DFT results

1. Sr2Bi2O2Se3 [C2/m], (001) surface, ending in half a plane of Se over Bi, from the bulk band edges: r²SCAN conduction band minimum below the vacuum level 3.32 eV
2. rhombohedral Al₄NP₃(11-20) [R3m, no. 160], t_film = 7.4 Å: r²SCAN conduction band minimum below the vacuum level 3.90 eV
3. Rb2MnHgCl6 [Fm-3m], (100) surface, 10.8 Å film: r2SCAN+rVV10 (remark: not the ground state) conduction band minimum below the vacuum level 4.92 eV
4. orthorhombic Ba₄Sn₃O₁₀(001) [Cmce, no. 64], top layer a half layer of O, then O, from the bulk band edges: HSE06 conduction band minimum below the vacuum level 2.51 eV
5. tetragonal Mg₄MnSTe₄(100) [I-4, no. 82], t_film = 9.8 Å: HSE06 conduction band minimum below the vacuum level 3.87 eV
6. Hf₄ZrSe₁₀, free-standing 2D crystal: r²SCAN conduction band minimum below the vacuum level 4.96 eV
7. Pb6CdTeO10 [C2221], (001) surface, ending in half a plane of O over O and PbTe, from the bulk band edges: HSE06 conduction band minimum below the vacuum level 3.75 eV
8. CsAgBr2 [Cmcm], (021) surface, ending in Br over Ag, from the bulk band edges: HSE06 conduction band minimum below the vacuum level 3.97 eV